First-principles data

compound & symmetry & case & functional & remark & result \\
\hline
Ag$_2$Na$_4$PSb & Amm2 & - & DFT (r2SCAN) & - & conduction-band effective mass 0.32 m0 \\
La3Ag2Ga & P-3m1 & - & DFT (r2SCAN) & - & saturation magnetisation μ_0M_s 0.031 T; spin polarization at the Fermi level 28 % \\
CoO$_{14}$S$_2$Te$_2$Y$_2$ & P$\bar{1}$ & - & r²SCAN+U & - & E$_{hull}$ 0.0 meV atom⁻¹; theoretical density 4.28 g/cc; DFT+SOC formation energy -2.134 eV per atom \\
AgCu$_2$Se$_4$Ta & P$\bar{4}$2m & vanadium-on-Ta substitution, Δμ at the growth limit of lowest defect ΔH$_f$ & r²SCAN+rVV10 with HSE06 band edges & - & defect formation energy with E$_F$ halfway between the VBM and CBM 0.24 eV \\
AlCoNiTa & F$\bar{4}$3m & - & HSE12s & without LO-TO splitting & ω$_{max}$(Γ) 311 cm-1 \\
Ga$_2$O$_8$SbTa & Cmmm & conduction electrons & r²SCAN with spin–orbit coupling & - & thermopower S with 1e+18 carriers/cm³ at 600 K -599 uV/K; thermopower S with 1e+19 carriers/cm³ at 600 K -403 uV/K; thermopower S with 1e+20 carriers/cm³ at 600 K -220 uV/K; thermopower S with 1e+21 carriers/cm³ at 600 K -84 uV/K \\
AgGaSe$_3$Zn & Cm & - & r²SCAN with spin–orbit coupling & The undoped crystal's own electrons and holes change the coefficient by 10 μV/K or more up to 10¹⁸ per cm³ at 600 K and up to 10¹⁹ at 900 K, and the second set's often at heavier doping and lower temperature too. Those values, of which some even have their sign reversed, hang on the gap, and on giving electrons and holes the same relaxation time. r2SCAN usually makes a gap too narrow. HSE06 gives these bands a gap of 1.14 eV & thermopower S (undoped, T = 600 K) -319 uV/K; thermopower S (undoped, T = 900 K) -211 uV/K \\
AuMgZr & P6$_3$/mmc & - & DFT (r2SCAN) & - & average Bader charge of Mg 1.48 e; average Bader charge of Zr 1.49 e; average Bader charge of Au -2.97 e \\